First-principles data

BiCd2O2(PO4) in Cmc21 by r²SCAN → formation energy relative to the convex hull 0.0 meV atom⁻¹, atomization energy per atom 4.29 eV per atom, mass density 6.85 g cm⁻³, formation enthalpy with spin-orbit coupling -1.757 eV per atom
C4H20B20Te4 in P-1 by r²SCAN+rVV10 → formation energy relative to the convex hull 97 meV atom⁻¹, atomization energy per atom 4.48 eV per atom, mass density 2.46 g cm⁻³, formation enthalpy with spin-orbit coupling -0.030 eV per atom
I2AsF6 in C2/m by r²SCAN+rVV10 → formation energy relative to the convex hull 6 meV atom⁻¹, atomization energy per atom 3.04 eV per atom, mass density 4.31 g cm⁻³, formation enthalpy with spin-orbit coupling -1.797 eV per atom
Ni3Sb4O6F6 in I-43m by r²SCAN+U → formation energy relative to the convex hull 0.0 meV atom⁻¹, mass density 5.45 g cm⁻³, formation enthalpy with spin-orbit coupling -1.893 eV per atom; vs experimental value: density = 5.501 g/cm³ (cubic, X-ray density)